When CsCl-type CaPd (space group Pm-3m) is calculated with PBEsol, the mean linear thermal expansion coefficient at 300 K is 18.68 10⁻⁶/K, the mean Grüneisen parameter at 300 K is 1.842, the heat capacity at constant pressure at 300 K is 50.14 J/(mol K) and the entropy at 298.15 K is 83.12 J/(mol K).

When a (001)-oriented surface of YFeAl4 (space group Pmma) (20.0 Å film) is calculated with PBEsol+DMFT, the electronic heat capacity coefficient γ is 9.696 mJ/(mol K²).

We ran r2SCAN on FeNi2RhN (space group P4/mmm) and found that its energy above hull is 59 meV/atom, its cohesive energy is 4.89 eV/atom, its states at Fermi level is 0.78 per eV per atom, its unenhanced Sommerfeld coefficient is 9.15 mJ/(mol K²) and its density is 8.88 g/cm³.

When Ta2CrFeRu2 (space group C2/m) (+3% uniaxial strain along [100]) is calculated with PBEsol+DMFT, the electronic heat capacity coefficient γ is 27.198 mJ/(mol K²).

We ran PBEsol+DMFT on MgPtNiIn (space group F-43m) and found that its electronic heat capacity coefficient γ is 5.932 mJ/(mol K²).

When HfRuIrAl (space group F-43m) is calculated with r2SCAN, the vibrational entropy (50 K) is 7.2 J/(mol K), the vibrational entropy (100 K) is 32.8 J/(mol K), the vibrational entropy (200 K) is 82.4 J/(mol K), the vibrational entropy (298 K) is 117.6 J/(mol K), the vibrational entropy (600 K) is 184.4 J/(mol K) and the vibrational entropy (1000 K) is 234.8 J/(mol K).

When ScMg3Pd2 (space group Pmc21) is calculated with r2SCAN, the energy above hull is 28 meV/atom, the cohesive energy is 3.45 eV/atom, the states at Fermi level is 0.54 per eV per atom, the unenhanced Sommerfeld coefficient is 7.68 mJ/(mol K²) and the density is 4.87 g/cm³.

We ran r2SCAN on ZrTaCr4 (space group F-43m) and found that its energy above hull is 122 meV/atom, its cohesive energy is 4.48 eV/atom, its states at Fermi level is 0.53 per eV per atom, its unenhanced Sommerfeld coefficient is 7.50 mJ/(mol K²), its density is 9.31 g/cm³ and its formation energy with spin-orbit coupling is 0.118 eV/atom.

When ordered In0.75Ga0.25N (space group P-43m) is calculated with PBEsol, the mean linear thermal expansion coefficient at 300 K is 4.060 10⁻⁶/K, the mean Grüneisen parameter at 300 K is 0.799, the heat capacity at constant pressure at 300 K is 38.58 J/(mol K) and the entropy at 298.15 K is 42.68 J/(mol K).

We ran r2SCAN on DyMn6Ge6 (space group P6/mmm) and found that its energy above hull is 30 meV/atom, its states at Fermi level is 0.25 per eV per atom, its unenhanced Sommerfeld coefficient is 7.7 mJ/(mol K²), its density is 8.15 g/cm³ and its net moment without 4f moments is 0.00 μB per formula unit.

When RuRhGa2 (space group P4/mmm) is calculated with r2SCAN, the energy above hull is 0.0 meV/atom, the cohesive energy is 4.93 eV/atom, the states at Fermi level is 0.27 per eV per atom, the unenhanced Sommerfeld coefficient is 2.56 mJ/(mol K²) and the density is 10.6 g/cm³.

When TiNbC (space group P3m1) is calculated with r2SCAN, the energy above hull is 69 meV/atom, the cohesive energy is 6.87 eV/atom, the states at Fermi level is 0.56 per eV per atom, the unenhanced Sommerfeld coefficient is 3.93 mJ/(mol K²) and the density is 6.22 g/cm³.